monoclinic CuBiCaS₃ (space group P2₁/m, #11)
functional: HSE06 with spin–orbit coupling
σ/τ at zero doping and T = 600 K: 9.3e-05 ×10¹⁸ per Ω m s
σ/τ at zero doping and T = 900 K: 0.0065 ×10¹⁸ per Ω m s

rhombohedral CuGeAsS (space group R3m, #160), T = 300 K
functional: DFT-r2SCAN
median mean free path (MFP) of heat-conducting phonons: 180 nm
thermal-conductivity-weighted median phonon group velocity: 2.6 km/s
median heat-carrier lifetime: 62 ps

monoclinic Ti₂ZnCaO₆ (space group C2/c, #15)
functional: DFT-r2SCAN
bulk modulus divided by modulus of rigidity: 2.31
speed of sound (longitudinal): 6.20 km/s
speed of sound (transverse waves): 3.25 km/s
average sound velocity: 3.64 km/s
Debye temp.: 453 K
minimum lattice thermal conductivity κ_min: 1.2 W/mK

monoclinic ordered CuAlTe₀.₅S₁.₅(201̄) surface (space group C2, #5)
functional: r2SCAN+rVV10
E_surf: 0.63 J/m²

triclinic C₇H₅NO₅ (space group P1̄, #2)
functional: r2SCAN+rVV10
2p orbital population per N atom (occupied states): 1.8
occupied N 2p band center relative to the valence band maximum: -7.52 eV

orthorhombic SnGe₅Te₇ (space group Cmc2₁, #36)
functional: r2SCAN+rVV10
shortest Ge–Te bond length: 2.77 Å
shortest Sn–Te bond length: 2.93 Å

trigonal ordered Mg₀.₅Cd₀.₅S₀.₅Se₀.₅ (space group P3m1, #156), (0001)-plane biaxial strain: +2%
functional: GW (G0W0@r2SCAN)
calculated smallest valence-to-conduction band gap at the same k-point: 2.579 eV

monoclinic Nb₄Li₂O₁₁ (space group C2/c, #15)
functional: DFT-HSE06
calculated energy band gap: 4.13 eV

trigonal RhIrSrO₆ (space group P3̄1c, #163)
functional: TASK
net magnetic moment μ: 0.22 μB per atom

monoclinic CdKRbBr₄ (space group P2₁/m, #11)
functional: r2SCAN+rVV10 shifted to the HSE06 gap
index of refraction along b at a wavelength of 589 nm: 1.74
na(589 nm): 1.76
RI (λ = 589 nm, ⊥ ab plane): 1.76

rhombohedral CrKF₆ (space group R3̄, #148), all spins aligned parallel
functional: DFT (LDA)
net magnetic moment μ: 0.12 μB per atom

monoclinic Al₃NaSi₃O₁₁ (space group P2₁/c, #14)
functional: DFT-r2SCAN
B0: 47 GPa

HoS(100) on top of InGaP₂(112) [zincblende (110)], coincidence cell 3
functional: r2SCAN+rVV10
shortest distance across the interface: 2.76 Å
interfacial dipole: -2.50 eV

trigonal WPtSrO₆ (space group P312, #149)
functional: DFT-r2SCAN
remark: signs depend on the cell's orientation
piezoelectric constant e14: 0.21 C m⁻²
piezoelectric constant e22: -0.17 C m⁻²

monoclinic PtCe₂P₂O (space group C2/m, #12)
functional: DFT-r2SCAN
cell volume per atom: 19.5 Å^3/atom

PtCoO₂(0001) on top of GaP(111)A, coincidence cell 2
functional: r2SCAN+rVV10
remark: this method failed a lab check: work of separation
ideal work of separation: 3.71 J/m²